Computed values

Formula  Space group  Theory  Result
Ni  P6/mmm  PBEsol  unit-cell volume (3 atoms) 31.79 Å³
hexagonal Ir3Ni  No. 187  PET-OMAD-S (machine-learned potential)  unit-cell volume (Z = 1) 53.12 Å³
rhombohedral Ag6MgF12  No. 148  r²SCAN  unit-cell volume (hexagonal axes, 57 atoms) 803.7 Å³; volume per atom 14.10 Å³
Cu3Au-type Pt3Sn  -  PBE  unit-cell volume 67.72 Å³; number of formula units Z 1; volume per atom 16.93 Å³
trigonal Cd5ZnS3Se3  No. 156  r²SCAN  unit-cell volume (12 atoms) 313.6 Å³; volume per atom 26.13 Å³
monoclinic BaNi2GeAs  No. 8  PET-OMat-S (machine-learned potential)  unit-cell volume (Z = 2) 205.8 Å³
rhombohedral BaRhCl6  No. 166  SevenNet-l3i5 (machine-learned potential)  unit-cell volume (hexagonal axes) 646.2 Å³; number of atoms in the cell 24
chalcopyrite cadmium tin arsenide  -  HSE06  unit-cell volume 452.2 Å³; number of atoms in the cell 16; volume per atom 28.26 Å³
Rh2Sn3Pb  Fmm2  r²SCAN  unit-cell volume 487.9 Å³; number of formula units Z 4; volume per atom 20.33 Å³
trigonal CoAu5Ga2Bi2  No. 156  PET-OMat-S (machine-learned potential)  unit-cell volume 219.0 Å³; number of atoms in the cell 10
rhombohedral Sr2AsI  No. 166  r²SCAN  unit-cell volume (hexagonal axes, 12 atoms) 434.2 Å³
cubic InN (indium nitride)  No. 216  PBEsol  unit-cell volume (Z = 4) 124.2 Å³
ThCr2Si2-type LaIr2Si2  -  r²SCAN  unit-cell volume (10 atoms) 176.6 Å³; volume per atom 17.66 Å³
tetragonal LiCu3H4  No. 121  HSE06  unit-cell volume (16 atoms) 132.0 Å³
cubic Na2TiTeO6  No. 225  r²SCAN+rVV10  unit-cell volume 449.2 Å³; number of formula units Z 4; volume per atom 11.23 Å³
BeMg3SeTe3  Cm  PET-OMAD-S (machine-learned potential)  unit-cell volume (16 atoms) 454.9 Å³; volume per atom 28.43 Å³
orthorhombic Mo2IrNi  No. 47  BEEF-vdW  unit-cell volume 57.10 Å³; number of atoms in the cell 4
RuPdGe2  P21  PBEsol  unit-cell volume (Z = 2) 115.3 Å³; volume per atom 14.41 Å³
triclinic LiSiH6I  No. 1  r²SCAN+rVV10  unit-cell volume 148.5 Å³; number of atoms in the cell 9; volume per atom 16.50 Å³
InGa2N3  Imm2  LDA  unit-cell volume 147.6 Å³; number of atoms in the cell 12; volume per atom 12.30 Å³
Zr2TeSe  P-6m2  AM05  unit-cell volume 84.41 Å³; number of formula units Z 1; volume per atom 21.10 Å³
Sc4CuAgGa6  Fmm2  HSE06  unit-cell volume (Z = 4) 851.0 Å³
rhombohedral CaMgSn2O6  No. 146  PBEsol  unit-cell volume (hexagonal axes) 367.8 Å³; number of formula units Z 3
monoclinic Ba2Ir2Sn  No. 15  r²SCAN  unit-cell volume (Z = 4) 541.0 Å³
monoclinic Fe5Ge2  No. 12  r²SCAN  unit-cell volume 174.9 Å³; number of atoms in the cell 14
monoclinic ZrPtP2F2  No. 6  PBE+D3(BJ)  unit-cell volume 107.8 Å³; number of atoms in the cell 6; volume per atom 17.97 Å³
monoclinic Cs2SrZn2S4  No. 12  r²SCAN  unit-cell volume (Z = 2) 507.3 Å³; volume per atom 28.18 Å³
tetragonal Ag4I3Br  No. 121  GFN1-xTB (tight binding)  unit-cell volume 558.5 Å³; number of atoms in the cell 16
Ba3Al2N4  Pnma  r²SCAN  unit-cell volume 636.5 Å³; number of atoms in the cell 36
tetragonal Zr4NbGe2Si  No. 140  PBEsol  unit-cell volume (Z = 4) 591.7 Å³
orthorhombic SnSi11  No. 25  GFN1-xTB (tight binding)  unit-cell volume (12 atoms) 271.6 Å³; volume per atom 22.63 Å³
MgCdCu2O4  Cmmm  PBEsol  unit-cell volume 162.1 Å³; number of formula units Z 2; volume per atom 10.13 Å³